Computed values

In2Zr4N3 (P-3m1) by r2SCAN → total spin moment 0.00 μB per formula unit
CrNi5 (P4/mmm, no. 123) by TM (remark: another spin order may be lower) → total spin moment 2.42 μB per formula unit
PtGe2 (Pnnm, no. 58) by optB86b-vdW → total spin moment 0.00 μB per formula unit
MnSnO3 (R32) by PBEsol (remark: not the ground state) → total spin moment 4.96 μB per formula unit
Li2OsCl6 (R-3, no. 148) by TM (remark: another spin order may be lower) → total spin moment 2.00 μB per formula unit
rosiaite-type SrSb2O6 by r²SCAN+rVV10 → total spin moment 0.00 μB per formula unit
orthorhombic Sr2Si (Pnma, no. 62) by r²SCAN+rVV10 → total spin moment 0.00 μB per formula unit
Ag32Po(SO4)8Te7 (R3, no. 146) by r²SCANh → total spin moment 0.00 μB per formula unit
AgGeF3 (P21/c, no. 14) by r2SCAN → total spin moment 0.00 μB per formula unit
PbZrF8 (Pc, no. 7) by r²SCAN+rVV10 → total spin moment 0.00 μB per formula unit
Mn2Zn6Al (Fmmm) by r2SCAN → total spin moment 0.00 μB per formula unit
layered LiCrO2 (R-3m, no. 166) by r²SCAN+U+rVV10 → total spin moment 0.00 μB per formula unit
Zn32S31 (P-43m, no. 215) by r2SCAN → total spin moment 0.00 μB per formula unit
BaCd2I6 (Pmmn, no. 59) by r²SCAN+rVV10 → total spin moment 0.00 μB per formula unit
Pb2CoSbO6 (Fm-3m, no. 225) by r2SCAN (remark: doubtful: the cells may be in different spin or electronic states, so their differences needn't come from the stated change; another spin order may be lower) → total spin moment 4.0 μB per formula unit
Hf2CrIr (P4/mmm, no. 123) by OFR2 → total spin moment 0.94 μB per formula unit
BaIn2SiSe2S4 (Fdd2, no. 43) by HSE06+D3 → total spin moment 0.00 μB per formula unit
FePd8 (Immm, no. 71) by r2SCAN → total spin moment 6.15 μB per formula unit
VPd5 (Cmmm, no. 65) by PBEsol (remark: other calculations of this phase find no net moment) → total spin moment 0.58 μB per formula unit
ReWS3Se (P3m1, no. 156) by HSE06 (remark: another spin order may be lower) → total spin moment 0.89 μB per formula unit
V3Al (Pm-3n, no. 223) by PBEsol (remark: other calculations of this phase find no net moment) → total spin moment 0.55 μB per formula unit
Sc3Ge2S (Immm, no. 71) by r2SCAN → total spin moment 0.00 μB per formula unit
NaBaZrTaO6 (P4/nmm, no. 129) by r2SCAN → total spin moment 0.00 μB per formula unit
La3AlO (Pm-3m) by r2SCAN → total spin moment 0.00 μB per formula unit
Ag13Te (Cmcm, no. 63) by r²SCAN+rVV10 → total spin moment 0.00 μB per formula unit
FeSn2 (Fm-3m) by r2SCAN → total spin moment 0.00 μB per formula unit
ThCuSi (P63/mmc, no. 194) by r2SCAN → total spin moment 0.46 μB per formula unit
C20H12CuN2O4 (C2/c, no. 15) by r²SCAN+rVV10 → total spin moment 1.00 μB per formula unit
Y5ScMg4 (P4/mmm, no. 123) by r2SCAN → total spin moment 0.00 μB per formula unit
Ti3VO8 (Cm, no. 8) by TPSS (remark: another spin order may be lower) → total spin moment 1.00 μB per formula unit
UAs2 (P4/nmm, no. 129) by r2SCAN → total spin moment 0.00 μB per formula unit
BaZnOSe (Cmcm, no. 63) by r²SCAN+rVV10 → total spin moment 0.00 μB per formula unit